Computed values

K2SnTe5 (I4/mcm) was studied in r2SCAN+rVV10, where its r2SCAN Boltzmann-transport lattice thermal conductivity κl along the best-conducting direction at 300 K equals 1.17 W m-1 K-1. Within DFT-r2SCAN, chalcopyrite AgGaSe2 is found to have a r2SCAN Boltzmann-transport lattice thermal conductivity κl along the best-conducting direction at 300 K of 0.86 W m-1 K-1. Within DFT-r2SCAN, BeGeP2 (Pna21) is found to have a r2SCAN Boltzmann-transport lattice thermal conductivity κl along the best-conducting direction at 300 K of 52.72 W m-1 K-1 and a lattice thermal conductivity enhancement on isotopic purification at 300 K (r2SCAN) of 19.0 %. MgCdO2 (Pna2_1) (temperature: 300) was studied in DFT-r2SCAN, where its r2SCAN Boltzmann-transport lattice thermal conductivity κl along the best-conducting direction at 300 K equals 12.38 W m-1 K-1, its isotopically pure average lattice thermal conductivity at 300 K (r2SCAN, BTE) equals 11.46 W m-1 K-1, its four-phonon scattering rate of heat-carrying phonons normalized to their total rate at 300 K (Boltzmann equation, r2SCAN functional) equals 9.5 %, its mean free path above which phonons carry half of the heat at 300 K (Boltzmann transport, r²SCAN) equals 97.6 nm, its κL along a at 300 K (BTE, r2SCAN) equals 10.24 W m-1 K-1 and its r2SCAN lattice thermal conductivity κL in the b direction at 300 K from the phonon Boltzmann equation equals 10.27 W m-1 K-1. BaZnO2 (P3_121) was studied in DFT-r2SCAN, where its r2SCAN Boltzmann-transport lattice thermal conductivity κl along the best-conducting direction at 300 K equals 3.13 W m-1 K-1. Within DFT-r2SCAN, stannite Cu2CdGeS4 (temperature: 300) is found to have a r2SCAN Boltzmann-transport lattice thermal conductivity κl along the best-conducting direction at 300 K of 5.42 W m-1 K-1, an isotopically pure average lattice thermal conductivity at 300 K (r2SCAN, BTE) of 5.14 W m-1 K-1, a four-phonon scattering rate of heat-carrying phonons normalized to their total rate at 300 K (Boltzmann equation, r2SCAN functional) of 19.5 %, a mean free path above which phonons carry half of the heat at 300 K (Boltzmann transport, r²SCAN) of 115.0 nm, a κL along a at 300 K (BTE, r2SCAN) of 5.42 W m-1 K-1 and a r2SCAN lattice thermal conductivity κL in the b direction at 300 K from the phonon Boltzmann equation of 5.42 W m-1 K-1. Within DFT-r2SCAN, ZnSiN2 (I-42d) (temperature: 300, grain: 20) is found to have a r2SCAN Boltzmann-transport lattice thermal conductivity κl along the best-conducting direction at 300 K of 57.89 W m-1 K-1, an isotopically pure average lattice thermal conductivity at 300 K (r2SCAN, BTE) of 56.75 W m-1 K-1, a four-phonon scattering rate of heat-carrying phonons normalized to their total rate at 300 K (Boltzmann equation, r2SCAN functional) of 3.5 %, a mean free path above which phonons carry half of the heat at 300 K (Boltzmann transport, r²SCAN) of 636.7 nm, a κL along a at 300 K (BTE, r2SCAN) of 52.38 W m-1 K-1 and a r2SCAN lattice thermal conductivity κL in the b direction at 300 K from the phonon Boltzmann equation of 52.38 W m-1 K-1. Ba3AlP3 (Cmce) was studied in DFT-r2SCAN, where its r2SCAN Boltzmann-transport lattice thermal conductivity κl along the best-conducting direction at 300 K equals 1.54 W m-1 K-1. Within DFT-r2SCAN, monoclinic Cu2GeS3 (Cc) is found to have a r2SCAN Boltzmann-transport lattice thermal conductivity κl along the best-conducting direction at 300 K of 6.39 W m-1 K-1. Within DFT-r2SCAN, MgPtO3 (P2_1/c) is found to have a r2SCAN Boltzmann-transport lattice thermal conductivity κl along the best-conducting direction at 300 K of 19.89 W m-1 K-1. Within DFT-r2SCAN, chalcopyrite BeSnAs2 (I-42d) is found to have a r2SCAN Boltzmann-transport lattice thermal conductivity κl along the best-conducting direction at 300 K of 26.61 W m-1 K-1. Within DFT-r2SCAN, Cu2ZnSiSe2S2 (C2) is found to have a r2SCAN Boltzmann-transport lattice thermal conductivity κl along the best-conducting direction at 300 K of 5.84 W m-1 K-1.